crystal; space group; theory; cell volume per atom [Å^3/atom]
CeCrN2; Pnma; PBEsol; 12